{"formula": "non-crystalline Ga40O60 (at.%)", "case": "indium atom occupying a gallium site (In_Ga)", "xc": "HSE06", "remark": "this method failed its lab check; a learned potential made the glass; only 3 of 6 sites gave a value; often metastable", "site-to-site spread (1σ) of the (0/-1) transition level above the valence band maximum [eV]": 0.30, "site-to-site spread (1σ) of the (-1/-2) transition level above the valence band maximum [eV]": 0.13}
{"formula": "non-crystalline Sr20Ti20O60 (at.%)", "case": "carbon atom occupying an oxygen site (C_O)", "xc": "HSE06", "remark": "this method failed its lab check; a learned potential made the glass", "site-to-site spread (1σ) of the (+2/+1) transition level above the valence band maximum [eV]": 0.23, "site-to-site spread (1σ) of the (+1/0) transition level above the valence band maximum [eV]": 0.16, "site-to-site spread (1σ) of the (0/-1) transition level above the valence band maximum [eV]": 0.34, "site-to-site spread (1σ) of the (-1/-2) transition level above the valence band maximum [eV]": 0.17, "site-to-site spread (1σ) of the (+1/-1) transition level above the valence band maximum [eV]": 0.15, "site-to-site spread (1σ) of the (0/-2) transition level above the valence band maximum [eV]": 0.20}